Simulation summary

Compound & Symmetry & System & Method & Remark & Result \\
\hline
MgPtSc2O6 & R-3 & - & r2SCAN & - & distance between the nearest platinum and oxygen atoms 2.02 Å; distance between the nearest scandium and oxygen atoms 2.05 Å; distance between the nearest magnesium and oxygen atoms 2.08 Å \\
LaPt2AlSi & P4/nmm & - & r2SCAN & - & intensity reflection coefficient at 450 nm 39 %; intensity reflection coefficient at 550 nm 46 %; intensity reflection coefficient at 633 nm 51 %; intensity reflection coefficient at 650 nm 53 % \\
Fe3CoAs8 & P2/m & - & r2SCAN & - & Drude plasma frequency 1.97 eV; RMS Fermi velocity 4.41 ×10⁵ m/s; ρλ 61.7 ×10⁻¹⁶ Ω m²; smallest intraband plasma frequency 0.78 eV; Drude plasma energy (maximum over directions) 2.96 eV; resistivity–mean free path product along the best axis 30.3 ×10⁻¹⁶ Ω m² \\
MgTa2O6 & Pbcn & tantalum on the magnesium site (Ta_Mg) & r2SCAN with HSE06 band edges & further charges may be stable & emission bandwidth at room temperature for hole capture by a center of charge +2 0.58 eV \\